Simulation summary

## nickel tungsten oxide (NiWO4) in P21/c
r2SCAN results
volume of the unit cell (12 atoms): 130.2 Å³

## Cd6S2Se3Te in Cm
PET-OMAD-S (machine-learned potential) results
unit cell volume (24 atoms): 625.5 Å³

## Ca3MgZn in Pm-3m
r2SCAN results
unit cell volume: 460.2 Å³
number of atoms in the cell: 15
volume per atom: 30.68 Å³

## tantalum(IV) selenide (TaSe2) in R-3m
LDA results
volume of the conventional unit cell (hexagonal axes, 9 atoms): 188.2 Å³